With GGA-PBEsol, we obtain for CrPt3 (P63/mmc) a single-crystal elastic constant C13 of 178.7 GPa, a single-crystal elastic constant C33 of 414.9 GPa, a single-crystal elastic constant C44 of 81.75 GPa, a maximum atom-resolved spin moment of 2.699 μB, a VRH Poisson's ratio of 0.326 and a longitudinal sound velocity v_l (polycrystalline) of 4.677 km/s. As measured, CrPt3 (Pm-3m) has an ordered moment of 2.22 μB (for Cr, 300 K, ordered alloy).
With r²SCAN, we obtain for Rh2CuAl4 (P4/mmm, #123) a mean Rh Bader volume of 29.9 Å3, a mean Cu Bader volume of 14.2 Å3 and a mean Al Bader volume of 7.0 Å3.